DFT results

V3O5 [P-1] by r2SCAN+U -> distance to the convex hull 0.0 meV per atom, ρ 4.69 g/cm3; vs measured: V3O5 (P2/c): density 4.73 g/cm³
AgNbWO6 [P-31c] by r²SCAN -> distance to the convex hull 64 meV per atom, cohesive energy 5.94 eV/atom, ρ 6.74 g/cm3, DFT+SOC formation energy -2.121 eV/atom
Sr12Zn6Al [Im-3] by r²SCAN -> distance to the convex hull 35 meV per atom, cohesive energy 1.91 eV/atom, ρ 3.48 g/cm3
Mg3CdCl8 [R-3m] by r2SCAN+rVV10 -> distance to the convex hull 8 meV per atom, cohesive energy 3.46 eV/atom, ρ 2.84 g/cm3
NaTlSn2I6 [R3] by r2SCAN+rVV10 -> distance to the convex hull 45 meV per atom, cohesive energy 2.63 eV/atom, ρ 4.90 g/cm3, DFT+SOC formation energy -0.681 eV/atom
C6H12N2S4 [C2/m] by r2SCAN+rVV10 -> distance to the convex hull 213 meV per atom, cohesive energy 4.03 eV/atom, ρ 1.54 g/cm3
RbHgICl2 [Pmmn] by r2SCAN+rVV10 -> distance to the convex hull 45 meV per atom, cohesive energy 2.38 eV/atom, ρ 5.04 g/cm3, DFT+SOC formation energy -1.249 eV/atom
YCoF6 [C2] by r2SCAN+U -> distance to the convex hull 68 meV per atom, ρ 3.92 g/cm3
SrLaZnRuO6 [Pc] by r²SCAN -> distance to the convex hull 0.0 meV per atom, cohesive energy 5.44 eV/atom, ρ 6.56 g/cm3
La3CoBi [Cmmm] by r2SCAN+rVV10 -> distance to the convex hull 64 meV per atom, cohesive energy 4.57 eV/atom, ρ 7.82 g/cm3, DFT+SOC formation energy -0.509 eV/atom
C14H16O4Se [C2/c] by r2SCAN+rVV10 -> distance to the convex hull 190 meV per atom, cohesive energy 4.80 eV/atom, ρ 1.81 g/cm3
HgU2I6 [P-31m] by r2SCAN+rVV10 -> distance to the convex hull 139 meV per atom, cohesive energy 3.36 eV/atom, ρ 5.57 g/cm3, DFT+SOC formation energy -0.911 eV/atom